| crystal | symmetry | theory | unit cell volume (hexagonal axes, 24 atoms) [Å³] |
|---|---|---|---|
| Al$_{3}$GaSb$_{4}$ | R3m | PET-OMat-S (machine-learned potential) | 724.2 |